Calculated properties

Compound, Symmetry, Functional, Result
PaCo3B2, P6/mmm, DFT-PBEsol, volume of the conventional unit cell 63.66 Å³; number of formula units Z 1
black phosphorus (P), -, DFT (LDA), conventional cell volume 141.3 Å³; number of atoms in the cell 8
α-aluminum(III) oxide, R-3c, PBE+rVV10L, "unit-cell volume (hexagonal axes, Z = 6) 261.1 Å³"
Cu4Zn3, I4/mmm, DFT-r2SCAN, cell volume (Z = 2) 173.2 Å³